Computed values

Ca2AgZn2 (#15) by r2SCAN -> Re(ε) at 633 nm -14, absorptive part ε2 of the complex permittivity for 633 nm light 9.6
TaRh (#123) by AM05 -> electronic DOS in a window of about ±0.4 eV centered on the Fermi energy 0.763 states/eV per atom
YPtAlGe (#63) by PBEsol -> electronic DOS in a window of about ±0.2 eV centered on the Fermi energy 0.505 states/eV per atom
Bi2TeSCl2 (#156) by r2SCAN+rVV10 -> in-plane (ab) hole effective mass 1.7 mₑ, hole eff. mass (c direction) 16 mₑ
Sc2PdPt3Si4 (#115) by r2SCAN -> imaginary part of the interband dielectric function at 3 eV 14, imaginary part of the interband dielectric function at 5 eV 6.7
AlB2N2P (#119), at 10 GPa by PBEsol -> lowest q = 0 optical phonon frequency ν_opt (minus sign if imaginary) 273.4 cm⁻¹, mean κ_lat (T = 300 K) 121.5 W/mK, in-plane (⊥ c) lattice thermal conductivity at 300 K 135.5 W/mK, lattice thermal conductivity (κxx + κyy + κzz)/3 at 300 K with one isotope per element 125.8 W/mK
HfFeIrAl (#216), n-type carriers by r2SCAN + SOC (remark: The undoped crystal's own electrons and holes change the coefficient by 10 μV/K or more up to 10¹⁹ per cm³ at 600 K and up to 10²⁰ at 900 K, and the second set's often at heavier doping and lower temperature too. Those values, of which some even have their sign reversed, hang on the gap, and on giving electrons and holes the same relaxation time. HSE06 gives these bands a gap of 1.40 eV) -> Seebeck coefficient (1e+18 cm⁻³ doping, 300 K) -674 uV/K, Seebeck coefficient (1e+19 cm⁻³ doping, 300 K) -477 uV/K, Seebeck coefficient (1e+20 cm⁻³ doping, 300 K) -281 uV/K, Seebeck coefficient (1e+21 cm⁻³ doping, 300 K) -103 uV/K
TlAgBe2F6 (C2/c) by r2SCAN -> hole eff. mass (c direction) 6.3 mₑ
Ca5ScMg6 (Immm) by r2SCAN -> maximum ρλ over the transport axes 16.2 ×10⁻¹⁶ Ω m²
ZrVS2Se2 (#164) by rev-vdW-DF2 -> a 3.528 angstrom, c-axis length 11.78 angstrom, crystallographic density Dx 4.763 g/cm3, average nearest-neighbor distance ⟨dNN⟩ 2.534 angstrom, shortest Zr–neighbor distance in the first coordination shell 2.544 angstrom, maximum first-shell Zr–neighbour separation r_max 2.544 angstrom
Hf3ZrSe5Te3 (Cm) by r2SCAN+D3(BJ) -> polycrystalline shear modulus in the Voigt-Reuss-Hill approximation 21.20 GPa, Hill-averaged Young's modulus 51.14 GPa, isotropic Poisson ratio (VRH) 0.206
2H delafossite AgAlO2 by HSE06 -> theoretical bandgap 2.8 eV; vs measured: AgAlO2 (orthorhombic β, Pna21): band gap 2.95 eV
KSr2AcTe4 (#10) by r2SCAN+rVV10 -> formation energy -1.9 eV/atom
KLiMoCl6 (#9) by r2SCAN+U+rVV10 -> electric field gradient Vzz at K -0.94 ×10²¹ V/m², (Vxx − Vyy)/Vzz at the K site 0.39, magnitude of e²qQ/h at the K site 1.37 MHz, highest-frequency K NQR line 0.704 MHz, electric field gradient Vzz at Li 0.032 ×10²¹ V/m², (Vxx − Vyy)/Vzz at the Li site 0.43
Pd2P2O7 (#15) by r2SCAN -> hole Fröhlich coupling constant α 3.19, average LO phonon energy 84 meV, high-frequency relative permittivity used in polaron modelling 4.41
K2VH2F8 (#14) by r2SCAN+U -> saturation magnetic polarisation Js 0.065 T